Computed values

When Ba2Sn2O5S [Pmmm] is calculated with MACE-MPA-0 (machine-learned potential), the unit-cell volume is 167.2 Å³ and the number of atoms in the cell is 10. We ran CHGNet 0.3.0 (machine-learned potential) on TiV₂NbO₈ [Immm, no. 71] and found that its unit-cell volume is 264.3 Å³ and its number of formula units Z is 2. We ran DFT (PBEsol) on VWZn [P3m1, no. 156] and found that its unit-cell volume (3 atoms) is 42.39 Å³. We ran r2SCAN meta-GGA on Sc₁₂C₅S₇ [P3̄1m, no. 162] and found that its unit-cell volume is 377.8 Å³ and its number of atoms in the cell is 24. When SrScSn₂Si₂ [Amm2, no. 38] is calculated with DFT (PBEsol), the unit-cell volume (Z = 2) is 272.8 Å³. When Ba₃SiS₃O₂ [Cmm2, no. 35] is calculated with HSE06 hybrid DFT, the unit-cell volume (Z = 2) is 461.9 Å³. When Zr₂SnSe₆ [P3̄1m, no. 162] is calculated with BEEF-vdW, the unit-cell volume is 260.5 Å³, the number of formula units Z is 1 and the volume per atom is 28.95 Å³. We ran r2SCAN meta-GGA on RuCoGaGe [F4̄3m, no. 216] and found that its unit-cell volume is 203.3 Å³ and its number of formula units Z is 4. We ran SevenNet-l3i5+D3(BJ) (machine-learned potential) on Hg₄STe₃ [P4̄3m, no. 215] and found that its unit-cell volume is 262.7 Å³, its number of formula units Z is 1 and its volume per atom is 32.84 Å³. When Ba₈IrPdPt₂ [Cmmm, no. 65] is calculated with r2SCAN meta-GGA, the unit-cell volume (Z = 2) is 1035 Å³ and the volume per atom is 43.14 Å³. We ran DFT (PBEsol) on NaLa₂TaO₆ [P2₁/c, no. 14] and found that its unit-cell volume is 274.5 Å³ and its number of atoms in the cell is 20. We ran r2SCAN meta-GGA on Y₅C₃P [P2/m, no. 10] and found that its unit-cell volume (18 atoms) is 349.2 Å³. We ran DFT-LDA on MgPt2In [I4/mmm] and found that its unit-cell volume is 127.5 Å³ and its number of atoms in the cell is 8. When HfZr2Pt2NiAl3 [Amm2] is calculated with DFT (PBEsol), the unit-cell volume (Z = 2) is 301.0 Å³. We ran DFT-LDA on Ca₄S₃ [R3̄m, no. 166] and found that its unit-cell volume (hexagonal axes, Z = 3) is 517.7 Å³. We ran DFT (PBE) on Cu₇VAs₄ [C2/c, no. 15] and found that its unit-cell volume is 754.6 Å³ and its number of atoms in the cell is 48. We ran r2SCAN meta-GGA on Ba2SrZr3O9 [Cmmm] and found that its unit-cell volume (Z = 2) is 440.0 Å³ and its volume per atom is 14.67 Å³. We ran DFT-LDA on Zr₅Sn [Cmmm, no. 65] and found that its unit-cell volume is 255.1 Å³, its number of atoms in the cell is 12 and its volume per atom is 21.26 Å³. When Ba₂BiVO₆ [Cmc2₁, no. 36] is calculated with DFT (PBEsol), the unit-cell volume (40 atoms) is 733.6 Å³. When NaNbO₂ [R3̄m, no. 166] is calculated with MACE-MPA-0 (machine-learned potential), the unit-cell volume (hexagonal axes, 12 atoms) is 135.6 Å³. We ran PET-OMat-S (machine-learned potential) on TaNbAsP [Cm] and found that its unit-cell volume (24 atoms) is 405.1 Å³ and its volume per atom is 16.88 Å³. We ran r²SCAN+rVV10 on TiTaNi2Si2 [Amm2] and found that its unit-cell volume is 161.3 Å³ and its number of atoms in the cell is 12. We ran SevenNet-0 (machine-learned potential) on BaTiAs₂ [P6₃/mmc, no. 194] and found that its unit-cell volume (8 atoms) is 205.4 Å³. We ran r2SCAN meta-GGA on TaCu₂ [Fd3̄m, no. 227] and found that its unit-cell volume is 324.1 Å³ and its number of formula units Z is 8.